LaYCuAg [P4mm]; r2SCAN; colour CIELAB (L*): 73; colour CIELAB (a*): 9; colour CIELAB (b*): -5; colour CIELAB (C*): 11
Sr3Ir4Al4 [I-43m]; r2SCAN; colour CIELAB (L*): 71; colour CIELAB (a*): 3; colour CIELAB (b*): -3; colour CIELAB (C*): 4
SrRh$_{6}$Sb$_{4}$ [P-6m2]; r2SCAN; colour CIELAB (L*): 78; colour CIELAB (a*): -5; colour CIELAB (b*): 6; colour CIELAB (C*): 7
Ti4SnBiN2 [P-6m2]; r2SCAN; colour CIELAB (L*): 78; colour CIELAB (a*): 3; colour CIELAB (b*): 2; colour CIELAB (C*): 4
Y4AsP2S [P2/m]; r2SCAN; colour CIELAB (L*): 61; colour CIELAB (a*): -1; colour CIELAB (b*): -4; colour CIELAB (C*): 5
BaPt$_{2}$Cd$_{4}$ [P4$_{2}$/mnm]; r2SCAN; colour CIELAB (L*): 80; colour CIELAB (a*): 6; colour CIELAB (b*): 6; colour CIELAB (C*): 8
VRhAu [Cmcm]; r2SCAN; colour CIELAB (L*): 83; colour CIELAB (a*): 1; colour CIELAB (b*): 0.00; colour CIELAB (C*): 1
Zr$_{2}$FeCo [P4/mmm]; r2SCAN; colour CIELAB (L*): 77; colour CIELAB (a*): 1; colour CIELAB (b*): 2; colour CIELAB (C*): 3
LaMgIr4 [F-43m]; r2SCAN; colour CIELAB (L*): 85; colour CIELAB (a*): 5; colour CIELAB (b*): -5; colour CIELAB (C*): 6
Mg$_{3}$In$_{3}$Sn$_{2}$ [Pmmm]; r2SCAN; colour CIELAB (L*): 92; colour CIELAB (a*): 0.00; colour CIELAB (b*): -1; colour CIELAB (C*): 1
MgHfPt$_{4}$Si$_{2}$ [Amm2]; r2SCAN; colour CIELAB (L*): 73; colour CIELAB (a*): 4; colour CIELAB (b*): 0.00; colour CIELAB (C*): 4
Sr2MgSn [Fm-3m]; r2SCAN; colour CIELAB (L*): 79; colour CIELAB (a*): 0.00; colour CIELAB (b*): -10; colour CIELAB (C*): 10